First-principles data

Compound  Space group  Theory  Result
Ga$_{4}$P$_{3}$Sb  Amm2  r2SCAN+D3(BJ)-ATM  cell volume 352.3 Å³; number of formula units Z 2; volume per atom 22.02 Å³
potassium bromide (KBr)  Cmcm  MS0  unit-cell volume 361.6 Å³; number of atoms in the cell 8
La$_{2}$PdZn$_{3}$Ga$_{4}$ intermetallic  P$\bar{4}$m2  DFT (r2SCAN)  unit cell volume (10 atoms) 195.3 Å³; volume per atom 19.53 Å³
Sr$_{2}$EuMgSi$_{2}$O$_{8}$  P2$_{1}$/c  DFT (r2SCAN)  unit cell volume 715.1 Å³; number of formula units Z 4
FrRb2I2Br  Cm  PET-MAD-S 1.6 (machine-learned potential)  volume of the unit cell (Z = 4) 1234 Å³; volume per atom 51.44 Å³
ruthenium carbide (RuC)  F$\bar{4}$3m  r2SCAN+rVV10  volume of the unit cell 92.48 Å³; number of formula units Z 4
Sc$_{4}$CSeS  Imma  DFT (r2SCAN)  volume of the conventional unit cell 549.8 Å³; number of formula units Z 4
LuAP (LuAlO$_{3}$)  R3c  DFT (LDA)  volume of the unit cell (hexagonal axes, Z = 6) 293.0 Å³; volume per atom 9.766 Å³
La$_{2}$MnHfO$_{6}$ (lanthanum manganese hafnium oxide)  P2$_{1}$/c  r2SCAN+U  unit cell volume (Z = 2) 273.8 Å³
monoclinic copper germanium sulfide  Cc  PET-OMat-S+D3(BJ) (machine-learned potential)  volume of the unit cell (Z = 4) 431.9 Å³
NaCd2InS4  Cm  DFT (PBEsol)  conventional cell volume (Z = 2) 405.9 Å³; volume per atom 25.37 Å³
Y$_{3}$Cu$_{2}$Zn$_{7}$ intermetallic  R$\bar{3}$m  DFT (r2SCAN)  unit cell volume (hexagonal axes) 622.1 Å³; number of atoms in the cell 36
HfTa$_{2}$Co$_{2}$CuInSn$_{2}$  Amm2  DFT (r2SCAN)  volume of the unit cell 302.2 Å³; number of formula units Z 2
In$_{3}$P$_{2}$As  Imm2  GFN1-xTB (tight binding)  volume of the unit cell 324.2 Å³; number of atoms in the cell 12; volume per atom 27.02 Å³
Ti$_{2}$Nb$_{3}$Cu$_{5}$ intermetallic  P4/mmm  DFT (r2SCAN)  volume of the unit cell (Z = 1) 144.9 Å³
MgNaN  Ama2  DFT (r2SCAN)  unit cell volume (Z = 4) 201.3 Å³
Li$_{3}$Be$_{2}$Al$_{2}$F$_{13}$ (lithium beryllium aluminum fluoride)  P312  DFT (r2SCAN)  unit cell volume (20 atoms) 222.4 Å³
Nb2IrAl3  P63/mmc  PET-OMat-S (machine-learned potential)  unit-cell volume (12 atoms) 189.1 Å³
WMoS$_{4}$ (tungsten molybdenum sulfide)  C2/m  MACE-MPA-0+D3(BJ) (machine-learned potential)  cell volume V 431.2 Å³; number of atoms in the cell 24; volume per atom 17.97 Å³
CoCu$_{4}$ intermetallic  C2/m  DFT (PBEsol)  unit cell volume (10 atoms) 111.1 Å³; volume per atom 11.11 Å³
ScB$_{2}$CO$_{6}$  P$\bar{1}$  DFT (r2SCAN)  unit cell volume 219.6 Å³; number of formula units Z 2
Sn$_{2}$ZrGeO$_{8}$  Pmm2  SevenNet-0 (machine-learned potential)  unit cell volume (12 atoms) 138.5 Å³; volume per atom 11.54 Å³
CaRhAl intermetallic  P$\bar{6}$2m  DFT (LDA)  conventional cell volume 162.6 Å³; number of formula units Z 3
Y$_{2}$InGaO$_{6}$ (yttrium indium gallium oxide)  P$\bar{6}$m2  DFT (LDA)  volume of the unit cell (10 atoms) 128.8 Å³